Calculated properties

Calculations on Br<sub>8</sub>LiMn<sub>3</sub> [R-3m] with r2SCAN+U+rVV10 yield an atomic volume of 25.8 Å³/atom.

With hybrid DFT (HSE06), we obtain for Ca<sub>2</sub>F<sub>2</sub>NbO<sub>4</sub>Ta [Pbcm] a calculated E<sub>g</sub> of 2.51 eV.

Calculations on a Pb<sub>Mg</sub> center (6-fold site) in Mg<sub>5</sub>Sr [P6/mmm] (Pb doping level: 6.67%) with DFT (r2SCAN) (remark: doubtful: differences from other cells or methods may come from unequal k-meshes, smearings or other settings) yield an a-axis lattice constant of 6.237 Å, a length of lattice vector c of 4.973 Å and a mean dopant–neighbour distance over the 6 closest atoms of 3.083 Å.

Calculations on an Al<sub>3</sub>CuGa<sub>2</sub>Y<sub>3</sub>(10-10) slab [P-62m] (17.9 Å thick) with DFT (PBEsol) yield a γ<sub>surf</sub> of 1.42 J m-2.

With SOGGA, we obtain for AsBaPd [P-6m2] an average Fermi velocity of 4.361 10⁵ m/s.

Calculations on Be2Cd2S3Se [P3m1] with DFT (r2SCAN) yield a minimum optical phonon frequency ω<sub>min</sub> at the Γ point (imaginary modes negative) of 37.66 cm⁻¹, an average lattice thermal conductivity at room temperature of 4.528 W/(m·K), an in-plane (⊥ c) lattice thermal conductivity at room temperature of 4.604 W/(m·K), a c-axis lattice thermal conductivity at room temperature of 4.376 W/(m·K) and an isotopically pure lattice thermal conductivity κ<sub>pure</sub> at room temperature, averaged over x, y and z of 4.622 W/(m·K).

With hybrid DFT (HSE06), we obtain for a Bi<sub>Ag</sub> center in Ag<sub>2</sub>BiSbSe<sub>4</sub> [Imma] (4a position with (x, y, z) = (0, 0, 0)) (remark: further charges may be stable) a charge-state transition level (2+/+) referenced to the VBM of 0.66 eV, a charge-state transition level (2+/+) under the CBM of 0.00 eV, a charge-state transition level (+/0) referenced to the VBM of 0.66 eV and a charge-state transition level (+/0) under the CBM of 0.00 eV.

Calculations on C<sub>16</sub>H<sub>13</sub>BrFN<sub>3</sub>O<sub>2</sub>S [P-1] with r2SCAN+rVV10 shifted to the HSE06 gap yield a RI (long-wavelength limit) of 1.88, an optical permittivity ε<sub>opt</sub> of 3.53, an optical constant n at 589 nm of 2.03, a long-wavelength birefringence of 0.643, an optical birefringence at 589 nm of 0.924 and a direct-transition absorption onset at α = 1 × 10⁴ cm⁻¹ of 2.99 eV.

With hybrid DFT (HSE06), we obtain for Na2CeThTe4 [P2/m] a calculated E<sub>g</sub> of 0.00 eV.

Calculations on SnTi<sub>6</sub>Zn [Pm-3] with DFT (r2SCAN) yield a density of states at the Fermi energy including spin-orbit interaction of 1.06 per eV per atom.

With DFT (r2SCAN), we obtain for B<sub>2</sub>Na<sub>2</sub>O<sub>6</sub>Pb [R-3] a Na-site V<sub>zz</sub> of -0.089 ×10²¹ V/m², a η of the EFG at Na of 0.00, a Na quadrupolar coupling constant C<sub>Q</sub> (absolute value) of 0.223 MHz, a highest ν<sub>NQR</sub>(Na) of 0.111 MHz, a Pb-site V<sub>zz</sub> of -5.31 ×10²¹ V/m² and a η of the EFG at Pb of 0.00.

With DFT (r2SCAN), we obtain for Ge<sub>2</sub>Na<sub>2</sub>S<sub>6</sub>Zn [Cc] (300 K) a grain-interior phonon thermal conductivity parallel to a at 100 nm grain size of 0.51 W/(m·K), a lattice thermal conductivity along the b axis within a single 100 nm grain of 0.66 W/(m·K) and a grain-interior phonon thermal conductivity parallel to c at 100 nm grain size of 0.60 W/(m·K).

Calculations on HfCr2N [Cm] with DFT (PBEsol) (remark: doubtful) yield an atomic volume of 12.1 Å³/atom.

With r2SCAN+rVV10 and r2SCAN, we obtain for MgHg3S4 [P-43m] a mean energy of the longitudinal polar phonons of 23 meV.

With DFT (r2SCAN), we obtain for a Cu<sub>2</sub>SSe<sub>3</sub>SiZn(110) slab [Cm] (terminated by a half layer of Se over Zn, from the bulk band edges) a surface ionization potential of 5.10 eV.

With r2SCAN with HSE06 band edges, we obtain for an Er<sub>Ca</sub> center in wollastonite (monocalcium silicate) [P-1] (2i, frac. coords. 0.03 0.25 0.01, growth conditions minimizing the defect's E<sub>form</sub>) an energy of defect formation with the Fermi level at the gap centre of -0.75 eV.

With MACE-MPA-0 (machine-learned potential), we obtain for TiMo5Sb2 [P-4m2] a C<sub>44</sub> of 43.92 GPa, a Poisson's ratio from the Hill-averaged bulk and shear moduli of 0.372, a longitudinal wave velocity of the polycrystalline aggregate of 5.563 km s⁻¹, a transverse sound velocity v<sub>t</sub> of the polycrystalline aggregate of 2.507 km s⁻¹ and a Debye temperature derived from elastic moduli of 330.3 K.

With DFT (r2SCAN), we obtain for Ca<sub>5</sub>In<sub>4</sub>Mg<sub>4</sub> [I4/m] an occupation n_5s per In atom of 1.7, an In 5s-band center vs. E<sub>F</sub> (occupied states) of -5.38 eV, an occupation n_5p per In atom of 3.6 and an In 5p-band center vs. E<sub>F</sub> (occupied states) of -1.44 eV.

With DFT (r2SCAN), we obtain for Y2Pd3AuAl4 [P-4m2] an intensity reflection coefficient at 450 nm of 45 %, an intensity reflection coefficient at 550 nm of 61 %, an intensity reflection coefficient at 633 nm of 72 % and an intensity reflection coefficient at 650 nm of 73 %.

Calculations on CoCr<sub>2</sub>Ir [I4/mmm] with DFT (r2SCAN) yield a NN Co–Ir separation of 2.58 Å and a nearest-neighbour Cr–Cr distance of 2.58 Å.

Calculations on AgGe<sub>4</sub>Pd<sub>3</sub>Sr<sub>2</sub> [P-4m2] with DFT (r2SCAN) yield an interband imaginary permittivity ε″ at 0.5 eV of 71, an interband imaginary permittivity ε″ at 0.75 eV of 45, an interband imaginary permittivity ε″ at 1 eV of 33, an interband imaginary permittivity ε″ at 1.25 eV of 23, an interband imaginary permittivity ε″ at 1.5 eV of 18 and an interband imaginary permittivity ε″ at 2 eV of 9.3.

With DFT (r2SCAN), we obtain for O<sub>6</sub>Pd<sub>2</sub>Sr<sub>3</sub> [C2/c] (300 K) a phononic part of the thermal conductivity for heat flow along the crystallographic a axis of 5.5 W/(m·K), a phonon thermal conductivity along b of 3.8 W/(m·K) and a κ<sub>L</sub> along c of 5.8 W/(m·K).

Calculations on HfNNb<sub>2</sub> [P4/nmm] (+1% equibiaxial strain in (001)) with hybrid DFT (HSE06) (remark: doubtful: the average over energy may be far from the value at the Fermi level itself, and can even change the other way) yield a DOS near E<sub>F</sub> (about ±0.2 eV) of 0.577 states/eV per atom.

Calculations on the SrIn<sub>2</sub>P<sub>2</sub> (0001)/GaAs (111)B interface with r2SCAN+rVV10 with HSE06 band edges yield a VBO (SrIn<sub>2</sub>P<sub>2</sub> − GaAs) of 0.312 eV and a CBO (SrIn<sub>2</sub>P<sub>2</sub> − GaAs) of 0.00865 eV.